DFT results

crystal  space group  case  functional  result
YNbS4  P2/c, no. 13  -  DFT-r2SCAN  lowest optical phonon frequency at Γ (imaginary shown as negative) 86.37 cm⁻¹
LaNi3Cu2  P6/mmm, no. 191  -  DFT-HSE06  lowest optical phonon frequency at Γ (imaginary shown as negative) 37.13 cm⁻¹
HfSe3  P21/m, no. 11  +1.5% uniaxial strain along [010]  rVV10  lowest optical phonon frequency at Γ (imaginary shown as negative) 41.57 cm⁻¹
MnCrAl  P4/nmm, no. 129  -  PET-OMat-S (machine-learned potential)  lowest optical phonon frequency at Γ (imaginary shown as negative) 157.6 cm⁻¹
Pb3CdSTe3  R3m, no. 160  -  DFT-PBEsol  lowest optical phonon frequency at Γ (imaginary shown as negative) 39.98 cm⁻¹
ordered Sc0.25In0.25Al0.5N  R-3m, no. 166  -  DFT-PBEsol  lowest optical phonon frequency at Γ (imaginary shown as negative) 115.8 cm⁻¹; one-third of the trace of the high-frequency dielectric tensor 7.652; κL perpendicular to c at room temperature 13.37 W/m·K; zero-frequency electronic refractive index (directional average) 2.766; refractive index difference ne − no 0.026
NbIrCuAl  F-43m, no. 216  -  DFT (LDA)  lowest optical phonon frequency at Γ (imaginary shown as negative) 98.39 cm⁻¹
La2CuSi  Pmm2, no. 25  -  PET-OMat-S (machine-learned potential)  lowest optical phonon frequency at Γ (imaginary shown as negative) 41.12 cm⁻¹
In3Ga2AlN6  Pmm2, no. 25  -  PET-OMat-S (machine-learned potential)  lowest optical phonon frequency at Γ (imaginary shown as negative) 76.74 cm⁻¹; κl,avg (300 K) 58.35 W/m·K; directionally averaged lattice thermal conductivity at room temperature without isotope scattering 60.46 W/m·K
arsenopyrite-type RuSbTe  -  -  DFT-r2SCAN  lowest optical phonon frequency at Γ (imaginary shown as negative) 82.56 cm⁻¹; κl,avg (300 K) 17.64 W/m·K; directionally averaged lattice thermal conductivity at room temperature without isotope scattering 18.85 W/m·K
antiperovskite Sr3PbO  Pm-3m  +1% biaxial strain in the (110) plane  PET-OMAD-S (machine-learned potential)  lowest optical phonon frequency at Γ (imaginary shown as negative) 66.04 cm⁻¹
L10 TiAl  -  -  DFT (LDA)  lowest optical phonon frequency at Γ (imaginary shown as negative) 308.6 cm⁻¹
Cd2Mg5Se7  R3m  -  MACE-MPA-0+D3(BJ) (machine-learned potential)  lowest optical phonon frequency at Γ (imaginary shown as negative) 20.70 cm⁻¹
ScCoC2  Amm2  -  DFT (LDA)  lowest optical phonon frequency at Γ (imaginary shown as negative) 231.4 cm⁻¹
ordered PbS0.5Se0.25Te0.25  P4mm, no. 99  -  SevenNet-0 (machine-learned potential)  lowest optical phonon frequency at Γ (imaginary shown as negative) -38.60 cm⁻¹
HfZrO4  I-4m2  at 2.5 GPa  DFT-PBEsol  lowest optical phonon frequency at Γ (imaginary shown as negative) 124.2 cm⁻¹; κl,avg (300 K) 12.81 W/m·K; κL perpendicular to c at room temperature 16.12 W/m·K; lattice thermal conductivity parallel to c (300 K) 6.188 W/m·K; directionally averaged lattice thermal conductivity at room temperature without isotope scattering 12.89 W/m·K